Simulation summary

BiSbS3 [Pnma] by r2SCAN+rVV10 → unit cell volume (20 atoms) 495.8 Å³
MnTiO3-II by PBEsol → unit cell volume (hexagonal axes, Z = 6) 311.8 Å³, volume per atom 10.39 Å³
HfTaIr6 [Fm-3m] by PET-MAD-S 1.6 (machine-learned potential) → conventional cell volume 482.2 Å³, number of formula units Z 4, volume per atom 15.07 Å³
AlBP2 [P-4m2] by PET-OMAD-S (machine-learned potential) → cell volume V 62.70 Å³, number of atoms in the cell 4
Mn3Si [Fm-3m] by r2SCAN → unit cell volume (16 atoms) 172.8 Å³, volume per atom 10.80 Å³
Pb6TeSe3Br4 [P1] by PBEsol → unit cell volume 478.2 Å³, number of formula units Z 1, volume per atom 34.16 Å³
BaAg2HfSeS3 [P1] by r2SCAN → conventional cell volume (8 atoms) 208.6 Å³
CoFe [P-6m2] by EAM (force field) → unit-cell volume (2 atoms) 22.53 Å³
fcc Mo by LDA → volume of the unit cell 61.07 Å³, number of atoms in the cell 4, volume per atom 15.27 Å³
Na2RaSnSe4 [I-42m] by r2SCAN → unit-cell volume 497.4 Å³, number of atoms in the cell 16
Sn6GePb5 [P3m1] by PBEsol → unit cell volume 434.9 Å³, number of atoms in the cell 12, volume per atom 36.25 Å³
TiNbFe [Imma] by HISS → conventional cell volume (12 atoms) 180.6 Å³
La4NiO8 [Cmmm] by PBEsol → volume of the unit cell (26 atoms) 348.5 Å³, volume per atom 13.40 Å³
Ti2MoFe [Pmma] by r2SCAN → unit cell volume 117.1 Å³, number of formula units Z 2
Al [R-3m] by LDA → unit-cell volume (hexagonal axes) 46.88 Å³, number of atoms in the cell 3, volume per atom 15.63 Å³
Zr10Cu4InGa [Cmmm] by MACE-MPA-0 (machine-learned potential) → unit cell volume 619.9 Å³, number of formula units Z 2
Zn2FeH6 [Fm-3m] by PBEsol → unit cell volume (Z = 4) 234.9 Å³
2H-SnS2 by PBE+D3(BJ) → cell volume V (Z = 1) 67.64 Å³
Mg2ZnCuO4 [Pm] by PBEsol → unit cell volume 97.47 Å³, number of formula units Z 1
LaCo2 [Cmcm] by PBE → cell volume V 397.0 Å³, number of formula units Z 8
SrGdCuTe3 [Cmcm] by r2SCAN+rVV10 → cell volume V (Z = 4) 713.5 Å³
SnSi5 [Imm2] by PET-OMAD-S (machine-learned potential) → cell volume 264.3 Å³, number of atoms in the cell 12
CaI4 [P-1] by r2SCAN+rVV10 → unit cell volume (Z = 2) 398.3 Å³
GeSi5 [P-3m1] by PBEsol → volume of the conventional unit cell 245.1 Å³, number of formula units Z 2
HfMo8 [I4/mmm] by HSE06 → cell volume 286.9 Å³, number of formula units Z 2, volume per atom 15.94 Å³
gamma-CuBr by r2SCAN+rVV10 → unit-cell volume (8 atoms) 177.2 Å³, volume per atom 22.15 Å³
RbVSe2 [Fddd] by r2SCAN+rVV10 → unit cell volume (Z = 16) 1938 Å³, volume per atom 30.28 Å³
CdSb2 [Pna21] by GAM → unit cell volume (12 atoms) 473.6 Å³
RuIn3 [P42/mnm] by PET-OMAD-S (machine-learned potential) → unit cell volume 352.1 Å³, number of formula units Z 4, volume per atom 22.01 Å³
Li2Ge2AsP [Pm] by r2SCAN → cell volume V 117.7 Å³, number of atoms in the cell 6
Al2GeO4 [Ama2] by r2SCAN → unit cell volume (Z = 4) 385.0 Å³
Li8Se3S [Pm-3m] by MACE-MPA-0 (machine-learned potential) → volume of the unit cell 212.9 Å³, number of atoms in the cell 12